- Ru₇TaTi₆ in R-3, No. 148: r²SCAN net moment 0.00 μB/formula unit
- Au₃Nd₃Sb₄ in I-43d, No. 220: HSE06+D3 (remark: 4f moments left out) total spin moment 0.00 μB per formula unit
- AuPdF₆ in P-1, No. 2: r²SCAN+rVV10 magnetic moment 0.00 μB/formula unit
- Pt2GeSi in Pmn21: r²SCAN total magnetic moment 0.00 μB per formula unit
- CuLiNa₂S₂ in P-42m, No. 111: r²SCAN+rVV10 magnetic moment 0.00 μB per formula unit
- Al₃NiCoRh in P4mm, No. 99: GGA-PBE (remark: another spin order may be lower) net magnetic moment per formula unit 0.55 μB
- SrTe3 in Im-3m: r²SCAN net magnetic moment per formula unit 0.00 μB
- Ti₂CF in R-3m, No. 166: r²SCAN magnetic moment per formula unit 0.00 μB
- GaHCl₂ in C2/c, No. 15: r²SCAN+D4 total spin moment 0.00 μB/formula unit
- CrLaN₃ in Pm-3m, No. 221: GGA-PBE magnetic moment 0.00 μB per formula unit
- CaNi2Ge2 in I4/mmm: r²SCAN magnetic moment 0.00 μB per formula unit
- MgBa₇ in P4/mmm, No. 123: r²SCAN net moment 0.28 μB per formula unit
- Zn₂SeIBr in Imm2, No. 44: HSE06+D3 total spin moment 0.00 μB per formula unit
- MoW₂TiC₄ in P6₃/mmc, No. 194: r²SCAN total spin moment 0.00 μB per formula unit
- RuTiZrSr₃O₉ in Amm2, No. 38: GGA-PBEsol (remark: another spin order may be lower) total magnetic moment 1.56 μB/formula unit
- AgCoTa₂ in Pmm2, No. 25: r²SCAN (remark: another spin order may be lower) magnetic moment 1.71 μB per formula unit
- Fe₅Pd₂Pt₂ in C2/m, No. 12: GGA-PBEsol (remark: another spin order may be lower) magnetic moment 15.25 μB per formula unit
- ilmenite-type MnMgO₃: GGA-PBEsol (remark: not the ground state) magnetic moment per formula unit 3.0 μB
- MnAu5In in P4/mmm: r²SCAN (remark: another spin order may be lower) total magnetic moment 4.70 μB/formula unit
- KTeCl6 in C2/c: r²SCAN+rVV10 (remark: the magnetic order is undecided) net magnetic moment 1.00 μB/formula unit
- TiFeNaS₃ in P2₁/m, No. 11: r²SCAN magnetic moment per formula unit 0.00 μB
- Mn₂DySi₂ in I4/mmm, No. 139: r²SCAN (remark: other calculations of this phase find no net moment) magnetic moment per formula unit 9.06 μB
- Au₂GdGe₂ in I4/mmm, No. 139: GGA-PBEsol (remark: other calculations of this phase find no net moment) net magnetic moment 6.90 μB/formula unit
- CuGaI4 in I-4: HSEsol total spin moment 0.00 μB/formula unit